DFT results

At the r2SCAN level, tetragonal Ag2CdGeS4 (I-42m) shows a unit-cell volume of 368.2 Å³, a number of formula units Z of 2 and a volume per atom of 23.01 Å³.
According to r2SCAN+U, KFePtO4 (P21/m) has a unit cell volume of 203.6 Å³, a number of formula units Z of 2 and a volume per atom of 14.54 Å³.
At the rSCAN level, Mg2YBiO6 (R3) shows a unit-cell volume (hexagonal axes, 30 atoms) of 363.2 Å³ and a volume per atom of 12.11 Å³.
At the PBEsol level, L10 FeNi (P4/mmm) shows a conventional cell volume (Z = 1) of 21.55 Å³.
According to HSE12, hexagonal ScPdGa (P-6m2) has a cell volume (3 atoms) of 52.39 Å³ and a volume per atom of 17.46 Å³.
According to r2SCAN+rVV10, monoclinic Sb2O(SO4)2 (C2) has a conventional cell volume (26 atoms) of 419.9 Å³ and a volume per atom of 16.15 Å³.
According to PET-OMAD-S (machine-learned potential), monoclinic La4BiP2Te (P2/m) has a cell volume (8 atoms) of 242.7 Å³ and a volume per atom of 30.33 Å³.
According to PBEsol, tetragonal TiFeCoSi (P4_222) has a cell volume (16 atoms) of 182.2 Å³ and a volume per atom of 11.39 Å³.
According to r2SCAN+SOC, rhombohedral Au3CuSn3 (R-3) has a cell volume V (hexagonal axes, 42 atoms) of 922.6 Å³.
At the PBEsol level, tetragonal Li2TaNbSe6 (P4/m) shows a unit cell volume of 222.9 Å³ and a number of atoms in the cell of 10.
At the r2SCAN+SOC level, tetragonal Lu4N3 (I4/mmm) shows a unit cell volume (Z = 2) of 213.2 Å³.
According to PBEsol, monoclinic NaO2I (C2/c) has a unit-cell volume of 258.6 Å³ and a number of formula units Z of 4.
At the PBE level, YbCuSiH (P4/nmm) shows a conventional cell volume of 111.4 Å³ and a number of formula units Z of 2.
At the HSE06 level, orthorhombic Ca4Bi6O13 (Amm2) shows a cell volume of 753.1 Å³ and a number of formula units Z of 2.
At the HSE06 level, monoclinic TlRuO4 (P2/c) shows a unit cell volume (Z = 2) of 147.5 Å³ and a volume per atom of 12.29 Å³.
According to PBEsol, tetragonal CuCd2GaS4 (I-42m) has a cell volume V (16 atoms) of 342.0 Å³.
At the PBEsol level, tetragonal Ir2PtNi (I-4m2) shows a volume of the conventional unit cell of 107.4 Å³ and a number of formula units Z of 2.
At the SevenNet-l3i5 (machine-learned potential) level, rhombohedral Zn6SSe5 (R3) shows a conventional cell volume (hexagonal axes) of 832.5 Å³ and a number of atoms in the cell of 36.
According to r2SCAN, rhombohedral Y6Th9P16 (R-3m) has a unit cell volume (hexagonal axes, Z = 3) of 2348 Å³.
According to SevenNet-0 (machine-learned potential), orthorhombic Ti2FeCo2Ga (Cmcm) has a unit cell volume (24 atoms) of 311.9 Å³.
According to PBEsol, InFeNP (Pmm2) has a unit cell volume of 60.48 Å³, a number of formula units Z of 1 and a volume per atom of 15.12 Å³.
At the MS2 level, cubic H4NF (P-43m) shows a volume of the conventional unit cell of 34.48 Å³ and a number of atoms in the cell of 6.
According to rSCAN, inverse perovskite Ba3PbO (Pm-3m) has a unit-cell volume of 167.3 Å³, a number of atoms in the cell of 5 and a volume per atom of 33.45 Å³.
At the rev-vdW-DF2 level, tetragonal Cr5Ge3 (I4/mcm) shows a cell volume (32 atoms) of 403.5 Å³ and a volume per atom of 12.61 Å³.